Calculated properties

| Formula | Space group | Functional | Result |
|---|---|---|---|
| Sr4TiTa3O12 | P4/mcc | r2SCAN meta-GGA | unit-cell volume (40 atoms) 514.4 Å³ |
| Sn4Se3S5 | Cm, #8 | r²SCAN+rVV10 | unit cell volume 585.1 Å³; number of atoms in the cell 24 |
| VRh5Ga4 | Cmmm, #65 | r2SCAN meta-GGA | unit-cell volume (Z = 8) 1086 Å³; volume per atom 13.58 Å³ |
| antifluorite lithium telluride | - | PET-MAD-S 1.6 (machine-learned potential) | cell volume V 274.0 Å³; number of atoms in the cell 12; volume per atom 22.84 Å³ |
| Y2TeO6 | P321, #150 | r2SCAN meta-GGA | volume of the conventional unit cell (Z = 3) 369.1 Å³; volume per atom 13.67 Å³ |
| Co2Al2SiGe | Imma | r2SCAN meta-GGA | unit cell volume 327.4 Å³; number of formula units Z 4 |
| Ga4Al2PSb4As | P1 | r2SCAN meta-GGA | unit-cell volume (12 atoms) 316.0 Å³ |
| K7CN2 | C2/m | DFT (PBEsol) | unit cell volume (Z = 4) 1866 Å³; volume per atom 46.64 Å³ |
| Cd2SeTe | P4/nmm, #129 | PET-OMat-S (machine-learned potential) | unit cell volume 211.5 Å³; number of formula units Z 2 |
| FeVAs2O8F2 | P-1, #2 | r2SCAN meta-GGA | unit cell volume 173.3 Å³; number of formula units Z 1 |
| CoNi5Pt | Cm, #8 | r2SCAN meta-GGA | volume of the unit cell 158.8 Å³; number of atoms in the cell 14; volume per atom 11.34 Å³ |
| lithium gallium oxide (LiGaO2) | P-3m1, #164 | r²SCAN+rVV10 | cell volume (8 atoms) 75.68 Å³ |